Simulation summary

[G0W0 from r²SCAN] Cs12HfSiTe2F16 in Cmmm: bandgap calculated with G0W0 = 4.83 eV
[G0W0 from r²SCAN] Al2Te3 in Cc, No. 9: bandgap calculated with G0W0 = 2.63 eV [measured: Al2Te3 (phase not stated): band gap = 2.5 eV]
[G0W0 from r²SCAN] Y3O3(OH)Se in C2, No. 5: bandgap calculated with G0W0 = 3.95 eV
[G0W0 from r²SCAN] rubicline (RbAlSi3O8): bandgap calculated with G0W0 = 8.67 eV
[G0W0 from r²SCAN] CaSnF6 in R-3: bandgap calculated with G0W0 = 10.66 eV
[G0W0 from r²SCAN] Bi2TiO5 in Cmc21, No. 36: bandgap calculated with G0W0 = 4.28 eV
[G0W0 from r²SCAN] α-CsSO2F: bandgap calculated with G0W0 = 8.49 eV